Sr₂SiSe₄ (Ama2) / r2SCAN / electronic contribution to the dielectric constant from r2SCAN: 5.10
Mo₂O₅ (C2/c) / r2SCAN+U / transport spin polarization for the optimal current direction: 0.0 % / maximum altermagnetic splitting ΔE_max: 0.00 eV / average AM spin splitting: 0.000 eV / E(lowest non-altermagnetic order) − E(lowest altermagnetic order): -210.1 meV per magnetic atom
Zn₃Te₄ (C2) / r2SCAN+rVV10 / formation enthalpy: -0.37 eV per atom
RbSiBO₄ (P31c) / PBE / V/N: 12.7 Å^3/atom